DFT (r2SCAN) gives Yb6Cl13 (space group C2/c) a magnetic moment of 1.00 μB/formula unit. DFT (r2SCAN) gives Na8GdGa4AlGe6O24(BH4)2 (space group P-4) (remark: the magnetic order is undecided) a magnetic moment of 7.00 μB/formula unit. DFT (PBEsol) gives MgFeRh4Al2 (space group P4/mmm) a magnetic moment of 4.33 μB/formula unit. r²SCAN+rVV10 gives Ag2BaSiSe4 (space group I-42m) a magnetic moment of 0.00 μB/formula unit. DFT (PBEsol) predicts that Ni2MnIn (space group Fm-3m) has a magnetic moment of 4.16 μB/formula unit. DFT (r2SCAN) predicts that half-Heusler ErPtBi (remark: another spin order may be lower) has a magnetic moment of 2.92 μB/formula unit. r²SCAN+rVV10 gives Tl5Tm2Bi3Te10 (space group P2/m) (remark: 4f moments left out) a magnetic moment of 0.00 μB/formula unit. DFT (r2SCAN) gives Zr3Ge (space group P4_2/n) a magnetic moment of 0.00 μB/formula unit. DFT (r2SCAN) predicts that TiGeO3 (space group R-3) has a magnetic moment of 0.00 μB/formula unit. DFT (r2SCAN) gives Li3EuMoN4 (space group P-43m) a magnetic moment of 6.00 μB/formula unit. DFT (r2SCAN) predicts that TiB (space group Cmmm) has a magnetic moment of 0.00 μB/formula unit. DFT-LDA predicts that Ca2CoZnO2Se2 (space group P3m1) (remark: not the ground state) has a magnetic moment of 2.73 μB/formula unit. r²SCAN+U predicts that Sr5Mn5O13 (space group P4/m) has a magnetic moment of 0.00 μB/formula unit. r²SCAN+rVV10 gives Sr2FeO3 (space group Immm) (remark: other calculations of this phase find no net moment) a magnetic moment of 3.99 μB/formula unit. DFT (r2SCAN) gives Ti5Nb2 (space group C2/c) a magnetic moment of 0.00 μB/formula unit. r²SCAN+U+rVV10 gives VOI2 (space group Imm2) (remark: the magnetic order is undecided) a magnetic moment of 1.0 μB/formula unit.